First-principles data

Task: estimate the r2SCAN result for CsCd2F6 [P-31m].
Answer: calculated insulating-spin bandgap 5.62 eV

Q: What does r²SCAN+rVV10 give for TlEu2Br6 [P-31m, #162]?
A: The calculated insulating-spin bandgap is 4.45 eV.

Q: What does r2SCAN give for LiO2 [P21/c, #14]?
A: The calculated insulating-spin bandgap is 5.48 eV.

Task: estimate the r2SCAN result for Ti2Co2RhIrSi2 [P-4m2].
Answer: calculated insulating-spin bandgap 1.05 eV